At the r²SCAN+rVV10 level, melt-quenched amorphous La$_{34}$Al$_{6}$O$_{60}$ (remark: a learned potential made the glass) shows a S$_{vib}$(300 K) of 3.05 k_B per atom and an E$_{ZPE}$ of 53.4 meV/atom.